Calculated properties

| Formula | Space group | Functional | Absorption cross section per unit volume of a small sphere in water from 400 to 700 nm [μm²/μm³] | Absorption cross section per unit volume of a small sphere in water from 700 to 1350 nm [μm²/μm³] |
|---|---|---|---|---|
| Rh3PdSn4 | Pm | r²SCAN | 16 | 4.7 |
| orthorhombic Ba₅SrAs₄ | Immm | r²SCAN+rVV10 | 11 | 1.4 |
| monoclinic La₂RuGe | P2₁/m | r²SCAN | 14 | 5.5 |
| trigonal Sc₃ZrCu₈ | P3m1 | r²SCAN | 20 | 4.6 |
| orthorhombic SrRuAl₄ | Pmma | r²SCAN | 14 | 8.5 |
| PdSe2 | R-3m | r²SCAN+rVV10 | 14 | 3.7 |
| Ba3GeCl2 | Immm | r²SCAN+rVV10 | 18 | 7.3 |
| orthorhombic ThTcAl | Pnma | r²SCAN | 9.0 | 3.8 |
| orthorhombic Mg₂Au₈In | Immm | r²SCAN | 21 | 2.3 |
| orthorhombic Ti₂PtCu₃ | Fddd | r²SCAN | 13 | 5.4 |
| tetragonal La₂Rh₄CuGa₃ | P-4m2 | r²SCAN | 15 | 4.9 |
| tetragonal Ta₃Nb₄Sn | P4/mmm | r²SCAN | 14 | 4.0 |
| Y2Ni2Sn | Immm | r²SCAN | 19 | 5.6 |
| MoMnIr2 | P4/mmm | r²SCAN | 6.6 | 3.0 |
| hexagonal Mg₁₄NiZn | P-6m2 | r²SCAN | 5.8 | 1.8 |
| rhombohedral MgAg₂Ga₂ | R-3m | r²SCAN | 8.0 | 3.7 |
| trigonal FeIr₂ | P-3m1 | r²SCAN | 10 | 2.1 |
| monoclinic BaAg₂Bi₂ | P2₁/m | r²SCAN+rVV10 | 14 | 8.5 |
| hexagonal La₂NiPdSb₂ | P-6m2 | r²SCAN | 15 | 4.3 |
| ScTi4N5 | Immm | r²SCAN | 39 | 3.1 |
| tetragonal Y₂TiPd₉ | P4/mmm | r²SCAN | 9.3 | 2.8 |
| Mg4Pt2In3 | C2/m | r²SCAN | 16 | 3.9 |
| tetragonal MnFe₂Ni | I4/mmm | r²SCAN | 9.1 | 3.6 |
| tetragonal Mn₂TaGe | I4/mmm | r²SCAN | 13 | 3.5 |
| Sc2CoRu | Fm-3m | r²SCAN | 15 | 5.6 |
| tetragonal Ti₄Rh₁₅Sn | P4/mmm | r²SCAN | 7.4 | 2.9 |
| hexagonal ScMn₃B₂ | P6/mmm | r²SCAN | 14 | 6.5 |
| hexagonal Cu₆GaGe | P-6m2 | r²SCAN | 22 | 3.3 |
| orthorhombic YAg₄Si₂ | Cmmm | r²SCAN | 22 | 5.7 |
| Hf2ZrAl | P4/mmm | r²SCAN | 13 | 4.2 |
| monoclinic ZrSiSb₂ | Pm | r²SCAN | 8.5 | 2.3 |
| SrMgAg2Zn2 | P-3m1 | r²SCAN | 22 | 2.9 |